Simulation summary

Rb3LiPa2Te6 in C2/m; r²SCAN+rVV10 shifted to the HSE06 gap; refractive index at long wavelengths 2.27; electronic permittivity 5.16; refractive index at 589 nm 2.41; birefringence at long wavelengths 0.125; birefringence at 589 nm 0.169; onset of direct absorption at 1 per μm 2.48 eV
Gd3SbO3 in C2/m; r²SCAN shifted to the HSE06 gap; refractive index at long wavelengths 2.93; electronic permittivity 8.61; refractive index at 589 nm 3.07; birefringence at long wavelengths 0.614; birefringence at 589 nm 0.479; onset of direct absorption at 1 per μm 1.24 eV
FrLuO2 in P63/mmc; r²SCAN shifted to the HSE06 gap; refractive index at long wavelengths 2.00; electronic permittivity 4.01; refractive index at 589 nm 2.04; birefringence at long wavelengths 0.071; birefringence at 589 nm 0.070; Abbe number 36
C12H23NO6 in P1; r²SCAN+rVV10 shifted to the HSE06 gap; refractive index at long wavelengths 1.55; electronic permittivity 2.40; refractive index at 589 nm 1.56; birefringence at long wavelengths 0.069; birefringence at 589 nm 0.073; Abbe number 66
Ba2CuF7 in C2/c; r²SCAN shifted to the HSE06 gap; refractive index at long wavelengths 1.63; electronic permittivity 2.65; refractive index at 589 nm 1.67; birefringence at long wavelengths 0.198; birefringence at 589 nm 0.243; Abbe number 16
Ca4PNSe in Cmcm; r²SCAN shifted to the HSE06 gap; refractive index at long wavelengths 2.45; electronic permittivity 6.02; refractive index at 589 nm 2.73; birefringence at long wavelengths 0.054; birefringence at 589 nm 0.154; onset of direct absorption at 1 per μm 2.05 eV
Ba3TmRu2O9 in P63/mmc; r²SCAN shifted to the HSE06 gap; refractive index at long wavelengths 2.45; electronic permittivity 5.98; refractive index at 589 nm 2.38; birefringence at long wavelengths 0.355; birefringence at 589 nm 0.852; onset of direct absorption at 1 per μm 1.67 eV
Er2Be2GeO7 in P-421m; r²SCAN shifted to the HSE06 gap; refractive index at long wavelengths 1.83; electronic permittivity 3.33; refractive index at 589 nm 1.85; birefringence at long wavelengths 0.029; birefringence at 589 nm 0.031; Abbe number 59
Tl3TmBi2Te6 in C2/m; r²SCAN+rVV10 shifted to the HSE06 gap; refractive index at long wavelengths 3.99; electronic permittivity 16.0; refractive index at 589 nm 6.38; birefringence at long wavelengths 0.043; birefringence at 589 nm 0.678; onset of direct absorption at 1 per μm 1.43 eV
MnScO3 in P21/c; r²SCAN+U shifted to the HSE06 gap; refractive index at long wavelengths 2.25; electronic permittivity 5.05; refractive index at 589 nm 2.40; birefringence at long wavelengths 0.194; birefringence at 589 nm 0.261; onset of direct absorption at 1 per μm 2.50 eV
Tl3ZrSb3S8 in R-3m; r²SCAN+rVV10 shifted to the HSE06 gap; refractive index at long wavelengths 3.54; electronic permittivity 12.6; refractive index at 589 nm 4.89; birefringence at long wavelengths 0.187; birefringence at 589 nm 1.148; onset of direct absorption at 1 per μm 1.44 eV
RbNa3Ag2Sb2 in Pm; r²SCAN+rVV10 shifted to the HSE06 gap; refractive index at long wavelengths 3.07; electronic permittivity 9.43; refractive index at 589 nm 3.94; birefringence at long wavelengths 0.662; birefringence at 589 nm 1.684; onset of direct absorption at 1 per μm 1.39 eV
Zn3Ga2Se6 in R3; r²SCAN shifted to the HSE06 gap; refractive index at long wavelengths 2.51; electronic permittivity 6.32; refractive index at 589 nm 2.71; birefringence at long wavelengths 0.022; birefringence at 589 nm 0.050; onset of direct absorption at 1 per μm 2.33 eV
Ba2CeSnO6 in Fm-3m; r²SCAN shifted to the HSE06 gap; refractive index at long wavelengths 1.99; electronic permittivity 3.97; refractive index at 589 nm 2.04; Abbe number 32; onset of direct absorption at 1 per μm 4.58 eV; calculated onset above band gap 0.30 eV
Ba2V5O8(PO4)4 in Cm; r²SCAN+U shifted to the HSE06 gap; refractive index at long wavelengths 1.93; electronic permittivity 3.71; refractive index at 589 nm 1.95; birefringence at long wavelengths 0.209; birefringence at 589 nm 0.439; onset of direct absorption at 1 per μm 1.71 eV
Cs2Hg3I8·H2O in Cm; r²SCAN+rVV10 shifted to the HSE06 gap; refractive index at long wavelengths 2.12; electronic permittivity 4.49; refractive index at 589 nm 2.28; birefringence at long wavelengths 0.134; birefringence at 589 nm 0.171; onset of direct absorption at 1 per μm 2.61 eV